{"formula": "AgSi₂Y₂", "sg": "No. 127", "xc": "DFT-r2SCAN", "average partial charge on yttrium by Bader partitioning [e]": 1.60, "average partial charge on silver by Bader partitioning [e]": -0.77, "average partial charge on silicon by Bader partitioning [e]": -1.22}
{"formula": "C6H14CuN2O6", "sg": "P21", "xc": "r2SCAN+rVV10", "net magnetization [μB per atom]": 0.0}
{"formula": "Ba2CdSeO6", "sg": "Fm-3m", "xc": "DFT-PBEsol", "volume per atom [Å³ per atom]": 14}
{"formula": "LiMnO₄P", "sg": "No. 63", "case": "calculated at 300 K", "xc": "r2SCAN+U", "frequency below which phonons contribute 50% of κ_L in 100 nm grains [1/cm]": 104, "frequency below which phonons contribute 90% of κ_L in 100 nm grains [1/cm]": 225}